When Ba₂Zn₂Sn₃ (Cmcm, No. 63) is calculated with r²SCAN, the Ba 5d PDOS at EF (states/eV/Ba atom) is 0.42, the Zn 3d PDOS at EF (states/eV/Zn atom) is 0.007, the Sn 5s PDOS at EF (states/eV/Sn atom) is 0.032 and the Sn 5p PDOS at EF (states/eV/Sn atom) is 0.36.

When Sr₆Rh₅O₁₅ (R32, No. 155) is calculated with r²SCAN, the conduction-band density-of-states effective mass is 11 m0, the effective density of states in the conduction band at 300 K is 9.2e+20 cm^-3, the splitting between the lowest CB and the next like-spin CB is 0.00 eV, the mh is 7.0 m0, the hole DOS effective mass is 5.1 m0 and the effective density of states for holes at T = 300 K is 2.9e+20 cm^-3.

When a Ba₂NF(0001)/Bi₂Te₃(0001) stack is calculated with r2SCAN+rVV10, the work of interfacial separation is 0.42 J m⁻² and the shortest nearest-neighbor distance across the interface is 3.20 Å.

When Pb2NbO2(SeO3)2Br (P21) is calculated with r²SCAN, the magnitude of the Br quadrupole coupling constant is 30.7 MHz and the highest ν_NQR(Br) is 16.8 MHz.

We ran r²SCAN on Ti₃Cu₄Si₄ (Immm, No. 71) and found that its unscreened plasma frequency is 2.68 eV, its √⟨v_F²⟩ is 3.00 ×10⁵ m/s, its electrical resistivity times electron MFP is 22.8 ×10⁻¹⁶ Ω m², its lowest plasma frequency ωp is 2.36 eV, its maximum plasma energy ħω_p is 3.13 eV and its figure of merit ρλ along the optimal transport axis is 16.9 ×10⁻¹⁶ Ω m².

We ran r²SCAN on NiZnSi (Pnma) and found that its Ni 3d orbital occupancy per atom is 9.0, its occupied Ni 3d band center relative to the Fermi level is -2.76 eV, its Zn 3d orbital occupancy per atom is 10, its occupied Zn 3d band center relative to the Fermi level is -7.88 eV, its Si 3p orbital occupancy per atom is 3.4 and its occupied Si 3p band center relative to the Fermi level is -4.79 eV.

When ZrF4 (P21/c) is calculated with r²SCAN (remark: without LO-TO splitting), the highest Γ-point phonon frequency is 650 1/cm.

We ran r²SCAN on La₃Pd₂Pt₂Ge₄ (Immm, No. 71) and found that its EFG tensor eigenvalue Vzz for Pd is 2.50 ×10²¹ V/m², its magnitude of the Pd quadrupole coupling constant is 39.9 MHz and its highest ν_NQR(Pd) is 11.9 MHz.

We ran r2SCAN+rVV10 on BaSe₂F₁₀ (C2/c, No. 15) and found that its compression modulus is 30 GPa.

We ran r²SCAN on Au₂HfIn (P4/mmm, No. 123) and found that its ε2 at 0.5 eV excluding the intraband (Drude) term is 53, its ε2 at 0.75 eV excluding the intraband (Drude) term is 41, its ε2 at 1 eV excluding the intraband (Drude) term is 35, its ε2 at 1.25 eV excluding the intraband (Drude) term is 25, its ε2 at 1.5 eV excluding the intraband (Drude) term is 24 and its ε2 at 2 eV excluding the intraband (Drude) term is 18.

We ran r2SCAN+rVV10 shifted to the HSE06 gap on CuMg₂InSe₄ (Cm, No. 8) and found that its theoretical energy difference ΔE (absorption onset minus band gap) is 0.03 eV, its energy at which direct absorption first reaches 10 per micrometre is 3.01 eV, its direct-transition absorption coefficient α(589 nm) is 7.3 per μm and its ideal solar cell efficiency for a 0.5 μm thick absorber with direct absorption only is 30.5 %.

When Sr₃Pb₂O₇ (Cmcm, No. 63) is calculated with HSE06, the theoretical Eg is 1.82 eV.

When Sr vacancy in Sr2CaBN3 (P4/mmm) (in the growth that favours it most) is calculated with r2SCAN with HSE06 band edges (remark: further charges may be stable), the formation energy (EF = Eg/2) is 2.09 eV.

When ordered Hf₀.₂₅Ti₀.₇₅Zn₂ (P3m1, No. 156) is calculated with r²SCAN, the DOS at the Fermi level (SOC included) is 0.47 per eV per atom and the E_coh with spin-orbit coupling is 2.94 eV atom⁻¹.

When the O vacancy in YZnAsO (P4/nmm, No. 129) is calculated with HSE06 (remark: further charges may be stable), the (+/2+) defect level above the top of the valence band is 0.37 eV, the (+/2+) defect level below the bottom of the conduction band is 1.43 eV, the (0/+) defect level above the top of the valence band is 1.09 eV and the (0/+) defect level below the bottom of the conduction band is 0.71 eV.

When C12H12Br2N2Zn (P-1) is calculated with r2SCAN+rVV10, the stiffness coefficient c24 is 3.1 GPa, the stiffness coefficient c25 is 1.9 GPa, the stiffness coefficient c26 is 0.2 GPa, the stiffness coefficient c34 is 3.0 GPa, the stiffness coefficient c35 is -0.4 GPa and the stiffness coefficient c36 is 0.7 GPa.